Computed values

Compound, Space group, Functional, Result
Ag3Ta5, "C2/m, no. 12", MACE-MPA-0 (machine-learned potential), cell volume V 283.9 Å³; number of formula units Z 2; volume per atom 17.74 Å³
AlP, R-3m, PBEsol, "cell volume V (hexagonal axes, 12 atoms) 251.5 Å³"
S5SbSc6, "C2/m, no. 12", r2SCAN, cell volume V (Z = 2) 455.0 Å³
NTaZr, "P4/nmm, no. 129", BEEF-vdW, cell volume V (Z = 2) 87.95 Å³
Mg4O5Sn, "R-3m, no. 166", MACE-MPA-0 (machine-learned potential), cell volume V (hexagonal axes) 327.3 Å³; number of atoms in the cell 30; volume per atom 10.91 Å³
bixbyite-type thallium(III) oxide, -, r2SCAN, cell volume V (80 atoms) 1198 Å³
Al6BrFNa4O24Si6Tl4, "P23, no. 195", r2SCAN, cell volume V 759.0 Å³; number of formula units Z 1
NPTe, "P-62m, no. 189", r2SCAN+rVV10, cell volume V 201.9 Å³; number of formula units Z 3
CaAg6O8, Pm-3, r2SCAN, cell volume V 203.4 Å³; number of atoms in the cell 15; volume per atom 13.56 Å³
Tl6HgBr8, R-3, r2SCAN+rVV10, cell volume V (hexagonal axes) 1526 Å³; number of formula units Z 3
Br4Li2Mg, "Cmmm, no. 65", LAK, cell volume V (Z = 2) 335.2 Å³
YZn, "R-3m, no. 166", PET-OMAD-S (machine-learned potential), cell volume V (hexagonal axes) 131.0 Å³; number of formula units Z 3; volume per atom 21.83 Å³